First-principles data

Formula & Space group & Functional & Result \\
\hline
calcium copper nitride Ca$_{8}$CuN$_{2}$ & C2/m, #12 & r2SCAN & Cu 3d orbital occupancy per atom 9.9; occupied Cu 3d band centre relative to E$_{F}$ -3.06 eV; N 2p orbital occupancy per atom 4.9; occupied N 2p band centre relative to E$_{F}$ -2.68 eV \\
sodium thallium protactinium telluride Na$_{2}$TlPaTe$_{4}$ & P2/m, #10 & r2SCAN+rVV10 & Te 5s orbital occupancy per atom 1.7; centroid of the occupied Te 5s PDOS (E$_{VBM}$ = 0) -10.63 eV; Te 5p orbital occupancy per atom 4.5; centroid of the occupied Te 5p PDOS (E$_{VBM}$ = 0) -2.13 eV \\
YSc$_{9}$Zr$_{2}$ intermetallic & P4/mmm, #123 & r2SCAN & Y 4d orbital occupancy per atom 2.3; occupied Y 4d band centre relative to E$_{F}$ -1.10 eV; Sc 3d orbital occupancy per atom 1.8; occupied Sc 3d band centre relative to E$_{F}$ -0.97 eV; Zr 4d orbital occupancy per atom 3.3; occupied Zr 4d band centre relative to E$_{F}$ -0.99 eV \\
C$_{6}$H$_{4}$N$_{2}$O$_{7}$U & C2, #5 & r2SCAN+rVV10 & O 2p orbital occupancy per atom 4.6; centroid of the occupied O 2p PDOS (E$_{VBM}$ = 0) -2.86 eV; N 2p orbital occupancy per atom 3.5; centroid of the occupied N 2p PDOS (E$_{VBM}$ = 0) -4.05 eV; H 1s orbital occupancy per atom 0.5; centroid of the occupied H 1s PDOS (E$_{VBM}$ = 0) -6.03 eV \\
C$_{7}$H$_{7}$ClN$_{4}$O & P$\bar{1}$, #2 & r2SCAN+rVV10 & N 2p orbital occupancy per atom 3.0; centroid of the occupied N 2p PDOS (E$_{VBM}$ = 0) -4.58 eV; Cl 3p orbital occupancy per atom 5.0; centroid of the occupied Cl 3p PDOS (E$_{VBM}$ = 0) -3.35 eV \\
scandium hafnium arsenide ScHfAs$_{2}$ & I4$_{1}$/amd, #141 & r2SCAN & Sc 3d orbital occupancy per atom 1.9; occupied Sc 3d band centre relative to E$_{F}$ -3.20 eV; Hf 5d orbital occupancy per atom 3.0; As 4s orbital occupancy per atom 1.5; occupied As 4s band centre relative to E$_{F}$ -11.86 eV; As 4p orbital occupancy per atom 3.9 \\
cerium nitride CeN & Fm$\bar{3}$m, #225 & r2SCAN & Ce 5d orbital occupancy per atom 1.6; occupied Ce 5d band centre relative to E$_{F}$ -2.72 eV; Ce 4f orbital occupancy per atom 1.0; occupied Ce 4f band centre relative to E$_{F}$ -0.96 eV; N 2p orbital occupancy per atom 3.9; occupied N 2p band centre relative to E$_{F}$ -2.86 eV \\
rubidium barium aluminum telluride RbBaAlTe$_{3}$ & Cmcm, #63 & r2SCAN+rVV10 & Rb 4p orbital occupancy per atom 6.0; centroid of the occupied Rb 4p PDOS (E$_{VBM}$ = 0) -11.03 eV; Ba 5p orbital occupancy per atom 6.0; centroid of the occupied Ba 5p PDOS (E$_{VBM}$ = 0) -12.93 eV; Al 3p orbital occupancy per atom 1.9; Te 5s orbital occupancy per atom 1.8 \\